| crystal | space group | case | functional | result |
|---|---|---|---|---|
| cubic TiMnCoGa | No. 216 | biaxially strained by -0.8% in the (001) plane | PBEsol+SOC | density of states within about 0.2 eV of the Fermi level 1.060 states/eV per atom; largest spin moment on one atom 0.903 μB; largest orbital moment on one atom, in size 0.044 μB |
| rhombohedral MgCdTe2 | No. 160 | - | r2SCAN+rVV10 and r2SCAN | electron Frohlich coupling 0.433; electron polaron binding 11 meV; electron polaron mass 0.15 m_e; hole Frohlich coupling 0.912; hole polaron binding 24 meV; hole polaron mass 0.70 m_e |
| γ-GeSe | - | - | HSE06 + spin-orbit coupling | undoped conductivity over relaxation time (a, 300 K) 0.074 ×10¹⁸ per Ω m s; undoped conductivity over relaxation time (a, 600 K) 1.4 ×10¹⁸ per Ω m s; undoped conductivity over relaxation time (a, 900 K) 4.5 ×10¹⁸ per Ω m s; undoped conductivity over relaxation time (c, 300 K) 0.066 ×10¹⁸ per Ω m s; undoped conductivity over relaxation time (c, 600 K) 0.98 ×10¹⁸ per Ω m s; undoped conductivity over relaxation time (c, 900 K) 2.7 ×10¹⁸ per Ω m s |
| tetragonal Re3Si4 | No. 139 | - | DFT-HSE06 | volume 12.9 Å³ per atom |
| monoclinic Sr2Hf3S8 | No. 12 | evaluated at temperature T = 300 K | r2SCAN+rVV10 | median free path (heat carriers) 61 nm; median speed (heat carriers) 2.2 km/s; median lifetime (heat carriers) 26 ps |
| cubic ZnBe3Se4 | No. 215 | - | DFT-r2SCAN | lattice thermal conductivity along a at 300 K by the Boltzmann equation in r2SCAN 28.71 W/(m K); lattice thermal conductivity along b at 300 K by the Boltzmann equation in r2SCAN 28.71 W/(m K); lattice thermal conductivity along c at 300 K by the Boltzmann equation in r2SCAN 28.71 W/(m K); free path beyond which half of the heat is carried at 300 K by the Boltzmann equation in r2SCAN 166.1 nm; mean lattice thermal conductivity with one isotope of each element at 300 K by the Boltzmann equation in r2SCAN 32.96 W/(m K); share of the heat-carrying phonons' scattering that is by four-phonon collisions at 300 K by the Boltzmann equation in r2SCAN 6.4 % |
| Hf2ZrNiPd3As4 | Pm | - | DFT-r2SCAN | quadrupole coupling size (Ni) 8.30 MHz; highest NQR line (Ni) 4.29 MHz |
| TbPtIn | P-62m | - | DFT-r2SCAN | nearest neighbours (Pt–In) 2.77 Å; nearest neighbours (Tb–Pt) 3.02 Å |